According to r2SCAN meta-GGA, AlIrO$_{4}$ (space group I4$_{1}$md, tetragonal) has a cell volume (Z = 4) of 233.8 Å³. At the r2SCAN meta-GGA level, Ba$_{2}$PbWO$_{6}$ (space group R$\bar{3}$, rhombohedral) shows a cell volume (hexagonal axes) of 484.5 Å³, a number of formula units Z of 3 and a volume per atom of 16.15 Å³. At the r2SCAN meta-GGA level, Be(BF4)2 (space group P-4) shows a cell volume of 130.2 Å³ and a number of formula units Z of 1. At the HSE06 hybrid DFT level, Al$_{3}$BN$_{4}$ (space group Cm, monoclinic) shows a cell volume of 147.5 Å³ and a number of formula units Z of 2. At the DFT (PBE) level, YSmCuO$_{4}$ (space group I4mm, tetragonal) shows a cell volume (14 atoms) of 180.6 Å³ and a volume per atom of 12.90 Å³. According to vdW-DF, GeTiO$_{3}$ (space group P4mm, tetragonal) has a cell volume (Z = 1) of 69.67 Å³ and a volume per atom of 13.94 Å³. According to PET-OMat-S (machine-learned potential), PbSnSSe (space group Pmm2, orthorhombic) has a cell volume (4 atoms) of 112.9 Å³. According to DFT (PBEsol), BaCu$_{4}$As$_{2}$ (space group Cmmm, orthorhombic) has a cell volume (14 atoms) of 248.2 Å³ and a volume per atom of 17.73 Å³. At the DFT (PBEsol) level, HfV$_{3}$Pb$_{2}$C$_{2}$ (space group P3m1, trigonal) shows a cell volume (8 atoms) of 119.0 Å³. At the r2SCAN meta-GGA level, RaSi$_{4}$O$_{9}$ (space group P321, trigonal) shows a cell volume of 504.4 Å³ and a number of formula units Z of 3. At the PET-OMAD-S (machine-learned potential) level, Hg$_{5}$ZnSTe$_{5}$ (space group P3m1, trigonal) shows a cell volume (12 atoms) of 382.9 Å³. At the PET-OMAD-S (machine-learned potential) level, AgAuInAlTe$_{4}$ (space group C2, monoclinic) shows a cell volume (Z = 2) of 502.2 Å³. At the PET-OMat-S (machine-learned potential) level, In$_{4}$AlSb$_{5}$ (space group R3m, rhombohedral) shows a cell volume (hexagonal axes) of 1057 Å³, a number of formula units Z of 3 and a volume per atom of 35.22 Å³. According to r2SCAN meta-GGA, IrCu$_{3}$ (space group R$\bar{3}$m, rhombohedral) has a cell volume (hexagonal axes, Z = 3) of 149.0 Å³. At the r2SCAN+rVV10 level, Ag$_{4}$Se (space group P2$_{1}$/c, monoclinic) shows a cell volume (20 atoms) of 367.0 Å³ and a volume per atom of 18.35 Å³. At the DFT (PBE) level, B2 ZrRu shows a cell volume (2 atoms) of 34.88 Å³ and a volume per atom of 17.44 Å³. According to DFT (PBEsol), SrGaSn5 (space group Cm) has a cell volume (28 atoms) of 832.7 Å³. According to rev-vdW-DF2, La$_{4}$AsPCl$_{4}$ (space group C2/m, monoclinic) has a cell volume of 581.0 Å³, a number of atoms in the cell of 20 and a volume per atom of 29.05 Å³. According to r2SCAN meta-GGA, rock-salt ZrN (space group Fm-3m) has a cell volume of 96.57 Å³ and a number of formula units Z of 4. At the optB86b-vdW level, cesium strontium bromide (CsSrBr$_{3}$) (space group P4/mbm, tetragonal) shows a cell volume of 400.1 Å³ and a number of formula units Z of 2. According to HSE06 hybrid DFT, Cd$_{7}$STe$_{6}$ (space group R3m, rhombohedral) has a cell volume (hexagonal axes) of 1421 Å³ and a number of atoms in the cell of 42. At the r2SCAN meta-GGA level, Y$_{2}$Cr$_{2}$CSi$_{2}$ (space group C2/m, monoclinic) shows a cell volume of 222.6 Å³ and a number of formula units Z of 2. At the r2SCAN meta-GGA level, Cs2ThBr6 (space group P-3m1) shows a cell volume of 356.7 Å³ and a number of formula units Z of 1. According to r2SCAN+rVV10, Cs$_{4}$TlCa$_{3}$Br$_{12}$ (space group Im$\bar{3}$m, cubic) has a cell volume of 1475 Å³ and a number of atoms in the cell of 40. According to DFT (PBEsol), Sr$_{3}$Ga (space group Fm$\bar{3}$m, cubic) has a cell volume (Z = 4) of 576.2 Å³. At the PET-OMat-S (machine-learned potential) level, Mn$_{2}$AlAu (space group P4/mmm, tetragonal) shows a cell volume of 58.47 Å³ and a number of atoms in the cell of 4. According to PET-OMat-S (machine-learned potential), LiFeNbO4 (space group Imma) has a cell volume (28 atoms) of 337.5 Å³. At the HSE06 hybrid DFT level, CsSbO$_{2}$ (space group C2/c, monoclinic) shows a cell volume (16 atoms) of 396.2 Å³. At the DFT (PBEsol) level, SrAu2GeSn (space group Imm2) shows a cell volume of 224.7 Å³ and a number of formula units Z of 2. At the HSE06 hybrid DFT level, IrRu (space group P$\bar{3}$m1, trigonal) shows a cell volume (Z = 4) of 108.9 Å³. According to DFT (PBEsol), Sn2GeSiO8 (space group Imm2) has a cell volume of 249.8 Å³ and a number of formula units Z of 2. According to mBEEF, VAu (space group Pmma, orthorhombic) has a cell volume (Z = 2) of 58.89 Å³.